First-principles data

r2SCAN+rVV10 run on cadmium tin selenide CdSnSe₂ in P6̄m2, #187 finished: unit cell volume (Z = 2) = 271.3 Å³
r²SCAN run on CoPt4Ni3Si4 in Pm finished: unit cell volume (Z = 1) = 151.9 Å³
PBEsol run on scandium chromium germanide ScCr₆Ge₆ in P6/mmm, #191 finished: unit cell volume = 176.5 Å³, number of formula units Z = 1, volume per atom = 13.57 Å³
r²SCAN run on ScHf₃C₃N in Pm3̄m, #221 finished: unit cell volume = 97.92 Å³, number of atoms in the cell = 8